Calculated properties

Task: estimate the r2SCAN, for the best-conducting or the mean polarisation result for orthorhombic NiAlSi [Ima2].
Answer: energy of the first plasmon for the polarisation of highest conductivity or averaged over polarisations 19.55 eV

Q: What does r2SCAN, for the best-conducting or the mean polarisation give for tetragonal K2Na6PdGa [P4/nmm]?
A: The energy of the first plasmon for the polarisation of highest conductivity or averaged over polarisations is 5.57 eV.

Q: What does r2SCAN, for the best-conducting or the mean polarisation give for Ta3W [Immm] (remark: above a zero of ε1 at 1.91 eV that is too damped to count)?
A: The energy of the first plasmon for the polarisation of highest conductivity or averaged over polarisations is 23.28 eV.

Q: What does r2SCAN+rVV10, for the best-conducting or the mean polarisation give for Mg4Pt4GeSb3 [P-43m]?
A: The energy of the first plasmon for the polarisation of highest conductivity or averaged over polarisations is 2.37 eV.

Task: estimate the r2SCAN+rVV10, for the best-conducting or the mean polarisation result for orthorhombic Ca2YSi5 [Amm2] (remark: above a zero of ε1 at 0.82 eV that is too damped to count).
Answer: energy of the first plasmon for the polarisation of highest conductivity or averaged over polarisations 15.35 eV

Task: estimate the r2SCAN, for the best-conducting or the mean polarisation result for cubic CaPt6P2 [Pa-3] (remark: above a zero of ε1 at 0.17 eV that is too damped to count).
Answer: energy of the first plasmon for the polarisation of highest conductivity or averaged over polarisations 17.91 eV

Q: What does r2SCAN, for the best-conducting or the mean polarisation give for rhombohedral SnV6O12 [R-3] (remark: above a zero of ε1 at 0.71 eV that is too damped to count)?
A: The energy of the first plasmon for the polarisation of highest conductivity or averaged over polarisations is 11.09 eV.

Task: estimate the r2SCAN, for the best-conducting or the mean polarisation result for Sc4AsS3 [I4/mmm] (remark: above a zero of ε1 at 2.08 eV that is too damped to count).
Answer: energy of the first plasmon for the polarisation of highest conductivity or averaged over polarisations 19.00 eV

Task: estimate the r2SCAN, for the best-conducting or the mean polarisation result for CaLaSiI3 [P3m1] (remark: above a zero of ε1 at 1.57 eV that is too damped to count).
Answer: energy of the first plasmon for the polarisation of highest conductivity or averaged over polarisations 14.75 eV

Q: What does r2SCAN, for the best-conducting or the mean polarisation give for orthorhombic ScSn [Cmcm] (wavelength: 633, thickness: 10) (remark: above a zero of ε1 at 1.23 eV that is too damped to count)?
A: The energy of the first plasmon for the polarisation of highest conductivity or averaged over polarisations is 14.33 eV.

Task: estimate the r2SCAN, for the best-conducting or the mean polarisation result for AlZr6N8 [P3m1].
Answer: energy of the first plasmon for the polarisation of highest conductivity or averaged over polarisations 2.01 eV

Task: estimate the r2SCAN+rVV10, for the best-conducting or the mean polarisation result for NdScTe6 [Pmmn].
Answer: energy of the first plasmon for the polarisation of highest conductivity or averaged over polarisations 16.41 eV

Task: estimate the r2SCAN, for the best-conducting or the mean polarisation result for monoclinic ScNb2O6 [P2_1/c].
Answer: energy of the first plasmon for the polarisation of highest conductivity or averaged over polarisations 1.61 eV

Task: estimate the r2SCAN, for the best-conducting or the mean polarisation result for rhombohedral Fe3Co3Si2 [R3m].
Answer: energy of the first plasmon for the polarisation of highest conductivity or averaged over polarisations 1.10 eV

Task: estimate the r2SCAN, for the best-conducting or the mean polarisation result for La2CoSn4 [Amm2] (remark: above a zero of ε1 at 0.53 eV that is too damped to count).
Answer: energy of the first plasmon for the polarisation of highest conductivity or averaged over polarisations 13.13 eV

Q: What does r2SCAN, for the best-conducting or the mean polarisation give for cubic Sr3LaCo2H12 [Pn-3m] (wavelength: 555, thickness: 200) (remark: above a zero of ε1 at 0.92 eV that is too damped to count)?
A: The energy of the first plasmon for the polarisation of highest conductivity or averaged over polarisations is 11.63 eV.